Computed values

According to r2SCAN+U+rVV10, Mg<sub>5</sub>CuO<sub>6</sub> in #12 has a total magnetic moment of 0.00 μB/formula unit.

According to PBE+U, Co<sub>12</sub>GdB<sub>6</sub> in #166 has a total magnetic moment of 0.00 μB/formula unit.

According to r2SCAN+U, Ti<sub>3</sub>Pb<sub>4</sub>TeO<sub>13</sub> in #160 has a total magnetic moment of 0.00 μB/formula unit.

At the r²SCAN level, Th2SiH2S in P-3m1 shows a total magnetic moment of 0.00 μB/formula unit.

At the HSEsol level, PdSe2Br6 in P-1 shows a total magnetic moment of 0.00 μB/formula unit.

According to PBEsol, BiMnMg in #216 (remark: another spin order may be lower) has a total magnetic moment of 3.70 μB/formula unit.

At the PBE level, CrB<sub>3</sub>P in #14 shows a total magnetic moment of 0.00 μB/formula unit.

According to r²SCAN, Pt<sub>3</sub>Mn<sub>2</sub>TiSb<sub>3</sub> in #9 has a total magnetic moment of 9.0 μB/formula unit.

According to r²SCAN, Be<sub>4</sub>GeSi<sub>3</sub>N<sub>8</sub> in #1 has a total magnetic moment of 0.00 μB/formula unit.

According to r²SCAN, CaBaAs<sub>2</sub>O<sub>7</sub> in #2 has a total magnetic moment of 0.00 μB/formula unit.

At the PBE level, RbSbCl<sub>6</sub> (rubidium hexachloroantimonate(V)) in #132 shows a total magnetic moment of 0.00 μB/formula unit.

According to r²SCAN, Be<sub>4</sub>Zn<sub>3</sub>O<sub>7</sub> in #36 has a total magnetic moment of 0.00 μB/formula unit.